Computed values

## Zr3Zn2AlN (Fd-3m)
r²SCAN results
unit-cell volume (Z = 16): 1795 Å³

## Sr2Zn3Ga4Pb (P-4m2)
r²SCAN results
unit cell volume (Z = 1): 218.6 Å³

## MgAgCu (P4/nmm)
r2SCAN+SOC results
unit cell volume: 94.75 Å³
number of formula units Z: 2

## Na2LiInP2 (P-4m2)
PET-OMAD-S (machine-learned potential) results
unit cell volume: 121.9 Å³
number of formula units Z: 1
volume per atom: 20.32 Å³

## Lu3GaZr2F20 (C2)
r²SCAN results
unit cell volume: 775.8 Å³
number of formula units Z: 2
volume per atom: 14.92 Å³

## Ba2MgIn3Al4 (P-4m2)
r²SCAN results
conventional cell volume: 265.6 Å³
number of formula units Z: 1

## BeZn3Te4 (I-42m)
PET-OMat-S+D3(BJ) (machine-learned potential) results
cell volume: 422.9 Å³
number of atoms in the cell: 16

## AlVMoO7 (P2_1)
r²SCAN results
unit cell volume: 298.6 Å³
number of atoms in the cell: 20
volume per atom: 14.93 Å³

## MgAl2GeAs4 (Pmn21)
r2SCAN+rVV10 results
cell volume (16 atoms): 376.8 Å³
volume per atom: 23.55 Å³

## Na3MnH6 (R-3)
CHGNet 0.3.0 (machine-learned potential) results
cell volume (hexagonal axes, 30 atoms): 314.8 Å³

## Heusler LuCu2In (Fm-3m)
r²SCAN results
unit cell volume (Z = 4): 273.6 Å³

## NbPtS4 (P2/m)
HSE06+D3(BJ) results
unit cell volume: 110.4 Å³
number of formula units Z: 1

## InGaAl2N3As (Pm)
HSE results
volume of the unit cell (Z = 1): 114.0 Å³

## Au2(Se2O5)(SeO3)2 (C2/c)
r²SCAN results
volume of the unit cell: 1042 Å³
number of formula units Z: 4
volume per atom: 15.32 Å³

## Y5SbS4 (Immm)
r²SCAN results
volume of the unit cell: 458.0 Å³
number of atoms in the cell: 20

## Ta3HfC2 (P63/mmc)
GGA-PBE results
volume of the conventional unit cell (Z = 2): 172.4 Å³

## Ta2NbSi6 (C222)
MACE-MPA-0 (machine-learned potential) results
unit-cell volume (18 atoms): 261.4 Å³

## Ti4SiPN2 (P-6m2)
r²SCAN results
conventional cell volume (8 atoms): 97.92 Å³
volume per atom: 12.24 Å³

## chalcopyrite AgFeSe2 (I-42d)
r2SCAN-L results
cell volume V (16 atoms): 389.3 Å³
volume per atom: 24.33 Å³

## Cs2ThBr2I4 (C2/m)
r2SCAN+D3(BJ)-ATM+SOC results
conventional cell volume (18 atoms): 810.8 Å³
volume per atom: 45.05 Å³

## BiSbSeTe2 (Cm)
MACE-MPA-0+D3(BJ) (machine-learned potential) results
conventional cell volume (Z = 2): 310.1 Å³

## CoVWN4 (I-4)
r²SCAN results
cell volume (Z = 2): 182.0 Å³

## YLi2Sn2 (P4/nmm)
HSEsol results
volume of the unit cell: 210.3 Å³
number of atoms in the cell: 10
volume per atom: 21.03 Å³

## FePd3 (I4/mmm)
DFT-LDA results
unit cell volume (Z = 2): 108.5 Å³
volume per atom: 13.57 Å³